Calculated properties

- GaO4Ru in #14, gap: HSE06: r2SCAN with the gap of HSE06, with independent particles thickness giving an optical density (OD) of 3 at a wavelength of 193 nm 97 nm, film n at 193 nm 2.31, extinction coefficient k of the film at 193 nm 1.07